First-principles data

According to DFT-r2SCAN, Ca2LaRuO6 (space group P21/c) has a volume of 13.6 Å3/atom.

At the r2SCAN+rVV10 level, ZnIn2TeSe3 (space group P1) (temperature: 600 K) shows a κ_L of 2.2 W/(m·K), a k_L (no isotope scattering) of 2.2 W/(m·K), a phonon thermal conductivity for a grain size of 100 nm of 1.5 W/(m·K), a thermal diffusivity of the lattice of 1.5 mm²/s, a C_V/V of 1.44 MJ/(m³ K) and an anharmonic phonon line width in % of frequency (heat-capacity-weighted average) of 2.5.